We ran r2SCAN+rVV10 on FeGa3As4 (P-4m2) and found that its unit cell volume is 177.4 Å³ and its number of formula units Z is 1.
When delafossite palladium cobaltate is calculated with rev-vdW-DF2, the unit cell volume (hexagonal axes, Z = 3) is 124.1 Å³ and the volume per atom is 10.34 Å³.
We ran r2SCAN on ZrNb3C4 (R-3m) and found that its unit cell volume (hexagonal axes, 24 atoms) is 279.8 Å³.
We ran PBEsol on TaVO5 (Pm) and found that its unit cell volume is 86.33 Å³, its number of atoms in the cell is 7 and its volume per atom is 12.33 Å³.
We ran LDA on Cs3Cu2I5 (Pnma) (remark: it relaxed far from the starting structure) and found that its unit cell volume is 1513 Å³, its number of formula units Z is 4 and its volume per atom is 37.83 Å³.
When ZrPt4Sn (F-43m) is calculated with r2SCAN, the unit cell volume (Z = 4) is 422.4 Å³.
When CsNa2Bi (Pmmn) is calculated with PBEsol, the unit cell volume is 318.1 Å³ and the number of atoms in the cell is 8.
We ran r2SCAN+D3(BJ) on orthorhombic SiS2 (Ibam) and found that its unit cell volume (12 atoms) is 291.3 Å³.
We ran r2SCAN on Ti2FeIrSb2 (R3m) and found that its unit cell volume (hexagonal axes, Z = 3) is 334.1 Å³.
We ran r2SCAN+D3(BJ)-ATM+SOC on Ta2Ru (Fmmm) and found that its unit cell volume is 196.2 Å³ and its number of formula units Z is 4.
When CuAu-ordered Ga2SbAs (P-4m2) is calculated with PBE, the unit cell volume is 107.3 Å³ and the number of atoms in the cell is 4.
We ran r2SCAN on AmMoN3 (C2/c) and found that its unit cell volume (40 atoms) is 608.8 Å³.